MnTiSr2O6 in #225 by MACE-MPA-0 (machine-learned potential) (remark: not the ground state) -> unit-cell volume (Z = 4) 474.5 Å³
CaNaP in #216 by DFT (LDA) -> unit-cell volume (Z = 4) 291.5 Å³
CoW2Ti in #44 by DFT (PBEsol) -> volume of the conventional unit cell (Z = 2) 114.3 Å³
IrRuBaAs2 in #119 by DFT (PBEsol) -> conventional cell volume 208.7 Å³, number of formula units Z 2, volume per atom 20.87 Å³
Cu2HgSiTe2Se2 in Fmm2 by r²SCANh -> conventional cell volume (32 atoms) 805.8 Å³, volume per atom 25.18 Å³
Ta in Im-3m by EAM (force field) -> cell volume V (2 atoms) 36.02 Å³
Ni9Ge4B2 in #121 by DFT (r2SCAN) -> volume of the unit cell (30 atoms) 326.1 Å³, volume per atom 10.87 Å³
Mo2Ti in #139 by DFT (PBE) -> cell volume V (6 atoms) 95.10 Å³
FeMn5 in #65 by MEAM (force field) -> volume of the unit cell 148.4 Å³, number of formula units Z 2
SnNiMg in #216 by DFT (r2SCAN) -> unit cell volume 223.1 Å³, number of formula units Z 4, volume per atom 18.59 Å³
Sr2Co2O5 in Ima2 by AM05 -> unit cell volume (Z = 4) 457.2 Å³
Co2Zr2TiHfSi4 in #21 by DFT (PBEsol) (remark: doubtful: it relaxed to a cell whose proportions differ from the given one's by over 8%) -> cell volume V (20 atoms) 311.2 Å³, volume per atom 15.56 Å³
Al4N3P in Cm by DFT (PBEsol) -> volume of the conventional unit cell (16 atoms) 201.7 Å³, volume per atom 12.61 Å³
Bi4Pd3 in #12 by DFT (r2SCAN) -> unit cell volume (Z = 2) 331.5 Å³
Zn2Ge2AsP3 in #5 by SevenNet-l3i5 (machine-learned potential) -> cell volume (16 atoms) 339.7 Å³, volume per atom 21.23 Å³
rock-salt LaS in Fm-3m by PET-OMat-S (machine-learned potential) -> conventional cell volume 203.1 Å³, number of atoms in the cell 8
Al3In5P8 in #160 by PET-MAD-S 1.6 (machine-learned potential) -> unit cell volume (hexagonal axes) 1138 Å³, number of formula units Z 3
InAlPt4Ti4Sb2 in #82 by DFT (PBEsol) -> unit cell volume 455.2 Å³, number of formula units Z 2
MoLi2NaO4 in #112 by DFT (r2SCAN) -> unit-cell volume 197.8 Å³, number of formula units Z 2, volume per atom 12.36 Å³
Mo3WSe4Te4 in #156 by rVV10 -> cell volume 286.1 Å³, number of formula units Z 1, volume per atom 23.85 Å³
Zr5Te4 in #87 by r²SCAN+rVV10 -> volume of the unit cell 450.9 Å³, number of atoms in the cell 18
SnInSb2 in #65 by DFT (LDA) -> unit cell volume (Z = 2) 221.4 Å³
VZrTa4N6 in #174 by MACE-MPA-0 (machine-learned potential) -> conventional cell volume 133.8 Å³, number of formula units Z 1
AgNaO in #216 by RPBE -> cell volume V (12 atoms) 195.9 Å³